[r²SCAN+rVV10] tetragonal ZnGeAs2(110)/cubic Ge(110) interface (remark: not checked against measurements): valence band offset ΔEv (positive if lower in Ge) = -0.42 eV, conduction band offset ΔEc (positive if lower in Ge) = -0.19 eV
[r²SCAN+U+rVV10] KCoFe2Br8 (P1): convex hull distance ΔE_hull = 79 meV atom⁻¹, volumetric mass density = 3.89 g cm⁻³
[DFT (r2SCAN)] MnNiRuGe (F-43m), 99Ru Mössbauer spectrum: ruthenium isomer shift referenced to metallic ruthenium = -0.42 mm/s, Ru Mössbauer quadrupole coupling constant e²qQ = 0.00 mm/s
[PET-MAD-S 1.6+D3(BJ) (machine-learned potential)] CaZnP (C2/m), +3% [010] uniaxial strain: lowest zone-centre optic mode frequency (negative when imaginary) = 107.0 cm^-1
[HSE06 + spin-orbit coupling] ZnCdSe (18.75% Zn)/Zn0.1875Cd0.8125S0.9375Se0.0625 heterojunction, coherently strained to (001)-oriented InP: conduction band offset ΔEc (positive if lower in Zn0.1875Cd0.8125Se) = 0.136 eV, valence band offset ΔEv (positive if lower in Zn0.1875Cd0.8125S0.9375Se0.0625) = 0.511 eV, computed band gap of Zn0.1875Cd0.8125Se = 1.46 eV, computed band gap of Zn0.1875Cd0.8125S0.9375Se0.0625 = 2.10 eV
[DFT (r2SCAN)] SrSnSi (C2/m): E_f = -0.46 eV per atom
[DFT (r2SCAN)] BaUSi2O8 (Cmcm), (010) surface, ending in O over Ba, from the bulk band edges: E_vac − E_VBM = 6.84 eV
[hybrid DFT (HSE06)] A-La2O3, vacancy-hydrogen pair (V_La–H_i) (remark: shallow levels aren't counted): min. stable charge state = -4 e
[r²SCAN+rVV10] In5Sn2Bi4 (P2/m): reflectivity for light of wavelength 450 nm = 72 %, reflectivity for light of wavelength 550 nm = 74 %, reflectivity for light of wavelength 633 nm = 75 %, reflectivity for light of wavelength 650 nm = 75 %
[r²SCAN+rVV10] Pu(HPO3)2 (P-3m1), neutral oxygen vacancy (V_O), under oxygen-rich conditions: unrelaxed defect formation energy = 5.00 eV, total magnetic moment change ΔM = 0.0 μB
[hybrid DFT (HSE06)] MgSeS (51.1% S) (F-43m), statistically disordered mixed crystal: computed band-gap energy (incl. SOC) = 3.85 eV, computed bandgap bowing coefficient b = 0.74 eV, SOC-corrected bandgap bowing parameter = 0.80 eV
[DFT (r2SCAN)] Pd3Al (I4/mcm): modulus of rigidity (G) = 49.3 GPa, Young's modulus (Y) = 135 GPa, transverse contraction ratio = 0.37, volumetric mass density = 9.88 g cm⁻³, bulk modulus = 175 GPa, universal anisotropy index A^U = 1.2
[DFT (r2SCAN)] SrNi2P4 (Fddd): 0 K compliance matrix element S11 = 6.26 1/TPa, 0 K compliance matrix element S22 = 7.07 1/TPa, 0 K compliance matrix element S33 = 6.45 1/TPa, 0 K compliance matrix element S12 = -1.56 1/TPa, 0 K compliance matrix element S13 = -1.43 1/TPa, 0 K compliance matrix element S23 = -2.22 1/TPa
[r²SCAN+rVV10] C5H12AlN (P21/c): modulus of rigidity (G) = 5.6 GPa, Young's modulus (Y) = 14.0 GPa, transverse contraction ratio = 0.26, volumetric mass density = 1.16 g cm⁻³, bulk modulus = 9.2 GPa, universal anisotropy index A^U = 1.6
[HISS] BaAu2P4 (Fddd), +2% biaxial strain parallel to (010): lowest zone-centre optic mode frequency (negative when imaginary) = 13.23 cm^-1
[DFT (r2SCAN)] Ga2Al (P4/mmm): stiffness matrix element C11 = 68.3 GPa, stiffness matrix element C12 = 43.5 GPa, stiffness matrix element C13 = 63.9 GPa, stiffness matrix element C33 = 106 GPa, stiffness matrix element C44 = 5.0 GPa, stiffness matrix element C66 = 9.2 GPa
[hybrid DFT (HSE06)] 2H-WSe2 (P63/mmc), phosphorus-rhenium pair (P_Se–Re_W) (remark: at or just beyond a band edge in HSE06): (0/-) charge transition level above the VBM = 1.53 eV
[hybrid DFT (HSE06)] β-KSiH3 (Pnma), Ga substituting for Si, 1 in 8: lattice constant a = 8.908 Å, unit-cell edge length b = 5.408 Å, c lattice constant = 6.890 Å, avg. dopant–NN distance (3 neighbors) = 1.606 Å, ΔV/V (per-atom volumes) = 1.151 %
[r²SCAN+U] Bi2MgFeO6 (R3): cell volume per atom = 12.6 A^3/atom
[DFT (r2SCAN)] Sr(NO3)2 (Pa-3): first moment of the normalized strontium partial phonon density of states = 117 cm^-1, first moment of the normalized nitrogen partial phonon density of states = 948 cm^-1, first moment of the normalized oxygen partial phonon density of states = 479 cm^-1
[DFT (r2SCAN)] ordered ZnSe0.2S0.8(001) (I-4m2), terminated by half a plane of Zn, with S, Zn, S, Zn and Se beneath: computed E_gap at the surface = 2.43 eV
[HSE06 + spin-orbit coupling] GaPSb (62.5% Sb)/InAlP (75% In) heterojunction, coherently strained to (001)-oriented GaAs0.3125Sb0.6875: conduction band offset ΔEc (positive if lower in GaP0.375Sb0.625) = -0.0107 eV, valence band offset ΔEv (positive if lower in In0.75Al0.25P) = 0.787 eV, computed band gap of GaP0.375Sb0.625 = 0.809 eV, computed band gap of In0.75Al0.25P = 1.59 eV
[hybrid DFT (HSE06)] Pd2CuSn (Fmmm): computed band gap = 0.00 eV
[r²SCAN+rVV10] K2TaBr6 (P21/c): effective DOS Nv (T = 300 K) = 1.1e+20 per cm³, energy separation to the next valence band of the same spin = 0.00 eV, separation of the valence-band edges of the two spin channels = 2.42 eV
[DFT (r2SCAN)] Ag2CuGeS4 (Pmn21): cell volume per atom = 20.7 A^3/atom
[DFT (r2SCAN)] SrLaC4 (I41/amd): modulus of rigidity (G) = 35 GPa, Young's modulus (Y) = 90 GPa
[DFT (r2SCAN)] Zr2Cd (I4/mmm): reflectivity for light of wavelength 450 nm = 59 %, reflectivity for light of wavelength 550 nm = 54 %, reflectivity for light of wavelength 633 nm = 57 %, reflectivity for light of wavelength 650 nm = 58 %
[SevenNet-l3i5 (machine-learned potential)] Ba2Sc2O5 (C2/m): E_f = -3.10 eV per atom
[r²SCAN + spin-orbit coupling] BaPd (Cmcm) (remark: The undoped crystal's own electrons and holes change the coefficient by 10 μV/K or more up to 10²⁰ per cm³ at 300 K, up to 10²¹ at 600 K and up to 10²¹ at 900 K, and the second set's often at heavier doping and lower temperature too. Those values hang on the overlap, and on giving electrons and holes the same relaxation time): undoped thermopower S at 300 K with relaxation time inversely proportional to the DOS = -6 uV/K, undoped thermopower S at 600 K with relaxation time inversely proportional to the DOS = -16 uV/K, undoped thermopower S at 900 K with relaxation time inversely proportional to the DOS = -23 uV/K
[DFT (r2SCAN)] SrAuAl (P-6m2): D(EF) with spin-orbit interaction = 0.59 per eV per atom
[DFT (r2SCAN)] HfZrAg3 (P4/nmm): per-atom electron population of the occupied Hf(5d) states = 3.1, hafnium 5d band centre (filled states only, Fermi level at zero) = -1.81 eV, per-atom electron population of the occupied Zr(4d) states = 3.2, zirconium 4d band centre (filled states only, Fermi level at zero) = -2.14 eV, per-atom electron population of the occupied Ag(4d) states = 9.7, silver 4d band centre (filled states only, Fermi level at zero) = -5.50 eV
[DFT (r2SCAN)] Mn3Pt (I4/mmm) (remark: metallic, and in good metals electrons carry most of the heat): bulk-to-shear modulus ratio = 1.73, longitudinal elastic wave velocity (vl) = 4.63 km s⁻¹, shear sound velocity = 2.64 km s⁻¹, mean acoustic wave velocity = 2.94 km s⁻¹, Debye temperature θD = 358 K, minimum lattice thermal conductivity = 0.92 W m⁻¹ K⁻¹